Calculated properties

PBEsol+DMFT predicts that Al<sub>6</sub>CoGe<sub>2</sub> (P-6) has an electronic specific heat coefficient of 6.183 mJ/(mol K²).
r2SCAN predicts that CaPt<sub>4</sub>Si<sub>4</sub>Y (P4mm) has a distance to the convex hull of 0.0 meV atom⁻¹, a crystal binding energy relative to isolated atoms of 5.85 eV/atom, a density of states at the Fermi level of 0.41 per eV per atom, a γ<sub>band</sub> of 9.8 mJ/(mol K²), a crystallographic density D<sub>x</sub> of 9.82 g/cm3 and a formation enthalpy with spin-orbit coupling of -1.080 eV/atom.
PBEsol+DMFT predicts that Co<sub>2</sub>CuO<sub>4</sub>Pt (P2/m) has an electronic specific heat coefficient of 10.752 mJ/(mol K²).
r2SCAN predicts that Mn<sub>2</sub>PdRh<sub>9</sub> (P4/mmm) has a distance to the convex hull of 66 meV atom⁻¹, a crystal binding energy relative to isolated atoms of 5.08 eV/atom, a density of states at the Fermi level of 1.20 per eV per atom, a γ<sub>band</sub> of 33.8 mJ/(mol K²) and a crystallographic density D<sub>x</sub> of 11.44 g/cm3.
PBEsol+DMFT gives Fe<sub>2</sub>Se<sub>4</sub>Zn (C2/m) an electronic specific heat coefficient of 38.864 mJ/(mol K²).
r2SCAN gives La<sub>4</sub>N<sub>5</sub>Nb (I4) a distance to the convex hull of 38 meV atom⁻¹, a crystal binding energy relative to isolated atoms of 6.08 eV/atom, a density of states at the Fermi level of 0.33 per eV per atom, a γ<sub>band</sub> of 7.8 mJ/(mol K²) and a crystallographic density D<sub>x</sub> of 7.07 g/cm3.
r2SCAN predicts that Bi<sub>2</sub>Hf<sub>3</sub>IrZr<sub>3</sub> (P-62m) has a distance to the convex hull of 0.0 meV atom⁻¹, a crystal binding energy relative to isolated atoms of 5.87 eV/atom, a density of states at the Fermi level of 0.59 per eV per atom, a γ<sub>band</sub> of 12.42 mJ/(mol K²), a crystallographic density D<sub>x</sub> of 11.75 g/cm3 and a formation enthalpy with spin-orbit coupling of -0.533 eV/atom.
PBEsol+DMFT gives PtNiTe4 (P2/m) an electronic specific heat coefficient of 7.794 mJ/(mol K²).
r²SCAN+rVV10 gives Ga4Sb3As (I-42m) a vibrational contribution to the entropy at 50 K of 40.8 J/(mol K), a vibrational contribution to the entropy at 100 K of 108.8 J/(mol K), a vibrational contribution to the entropy at 200 K of 218.4 J/(mol K), a vibrational contribution to the entropy at 298 K of 291.2 J/(mol K), a vibrational contribution to the entropy at 600 K of 426.4 J/(mol K) and a vibrational contribution to the entropy at 1000 K of 528.0 J/(mol K).
r²SCAN+U predicts that Ni<sub>2</sub>V<sub>2</sub>O<sub>7</sub> (nickel(II) pyrovanadate) (P2<sub>1</sub>/c) has a constant-volume heat capacity at 50 K of 22 J/(mol K), a constant-volume heat capacity at 100 K of 77 J/(mol K), a constant-volume heat capacity at 200 K of 157 J/(mol K), a constant-volume heat capacity at 298 K of 199 J/(mol K), a constant-volume heat capacity at 600 K of 249 J/(mol K) and a constant-volume heat capacity at 1000 K of 264 J/(mol K).
r2SCAN predicts that Ce<sub>2</sub>InPt<sub>2</sub> (P4/mbm) has a distance to the convex hull of 2 meV atom⁻¹, a crystal binding energy relative to isolated atoms of 5.46 eV/atom, a density of states at the Fermi level of 1.26 per eV per atom, a γ<sub>band</sub> of 14.90 mJ/(mol K²), a crystallographic density D<sub>x</sub> of 11.08 g/cm3 and a formation enthalpy with spin-orbit coupling of -1.092 eV/atom.
r²SCAN, quasi-harmonic to first order, at constant pressure, with the electrons' part, if any predicts that CSi<sub>7</sub> (P-43m) has a heat capacity at constant pressure at 300 K (r2SCAN) of 152.0 J/(mol K).
r²SCAN+rVV10 predicts that AgCs<sub>2</sub>S<sub>8</sub>U<sub>3</sub> (Cm) has a distance to the convex hull of 61 meV atom⁻¹, a crystal binding energy relative to isolated atoms of 4.91 eV/atom, a density of states at the Fermi level of 0.11 per eV per atom, a γ<sub>band</sub> of 3.5 mJ/(mol K²), a crystallographic density D<sub>x</sub> of 4.96 g/cm3 and a formation enthalpy with spin-orbit coupling of -1.536 eV/atom.
r2SCAN predicts that Au<sub>6</sub>BaSn<sub>4</sub> (P-6) has a distance to the convex hull of 41 meV atom⁻¹, a crystal binding energy relative to isolated atoms of 3.55 eV/atom, a density of states at the Fermi level of 0.30 per eV per atom, a γ<sub>band</sub> of 7.9 mJ/(mol K²), a crystallographic density D<sub>x</sub> of 11.26 g/cm3 and a formation enthalpy with spin-orbit coupling of -0.309 eV/atom.
r2SCAN predicts that Br<sub>2</sub>H<sub>12</sub>Sr<sub>7</sub> (P-6) has a vibrational contribution to the entropy at 50 K of 50 J/(mol K), a vibrational contribution to the entropy at 100 K of 151 J/(mol K), a vibrational contribution to the entropy at 200 K of 298 J/(mol K), a vibrational contribution to the entropy at 298 K of 412 J/(mol K), a vibrational contribution to the entropy at 600 K of 680 J/(mol K) and a vibrational contribution to the entropy at 1000 K of 920 J/(mol K).
r2SCAN gives Ir<sub>2</sub>Mg<sub>2</sub>PdY<sub>3</sub>Zn (Amm2) a distance to the convex hull of 3 meV atom⁻¹, a crystal binding energy relative to isolated atoms of 4.69 eV/atom, a density of states at the Fermi level of 0.68 per eV per atom, a γ<sub>band</sub> of 14.40 mJ/(mol K²), a crystallographic density D<sub>x</sub> of 7.98 g/cm3 and a formation enthalpy with spin-orbit coupling of -0.716 eV/atom.